Calculated properties

Calculations on the S_N defect in monoclinic RbC4N5 (P2_1/c, #14) (site 4e at 0.12 0.63 0.91) with r2SCAN with HSE06 band edges (remark: further charges may be stable) yield a (+/0) charge transition level above the VBM of 2.97 eV and a donor ionization energy (+/0) of 2.02 eV.
With PET-OMat-S (machine-learned potential), we obtain for monoclinic CeAs5 (P2_1/m, #11) a formation energy per atom of -0.42 eV per atom.
With r2SCAN, we obtain for tetragonal Sr2MgAg2 (P4/mbm, #127) an optical dielectric constant (real part, 633 nm) of -12 and a dielectric loss factor ε″ at 633 nm wavelength of 7.2.
With r2SCAN, we obtain for interstitial B in amorphous HfO2 (mean over sites, Fermi level at the valence band's top, against α-rhombohedral B) (remark: the same calculation in HSE06 failed its lab check; a learned potential made the glass) a formation energy in charge state +3 of -7.64 eV, a formation energy in charge state +2 of -4.03 eV and a formation energy in charge state +1 of -1.09 eV.
Calculations on monoclinic Na2PbBiBr8 (P2/m, #10) with r2SCAN+rVV10 yield a formation energy per atom of -1.06 eV per atom.
Calculations on rhombohedral PbFeZr(PO4)3 (R3c, #161) with r2SCAN+U yield a calculated smallest direct band-gap energy Eg,dir of 2.78 eV and a calculated Eg^SOC of 2.76 eV.
With MACE-MPA-0 (machine-learned potential), we obtain for CrCu3 (Fm-3m) (remark: not the ground state) a lowest Γ-point phonon frequency excluding acoustic modes (imaginary reported as negative) of 148.1 cm^-1.
With r2SCAN with HSE06's shift, we obtain for a-Ge35Sb34Te31 (at.%) (remark: a learned potential made the glass; this method failed a lab check: Tauc gap, between like materials) a calculated Tauc gap of 0.274 eV.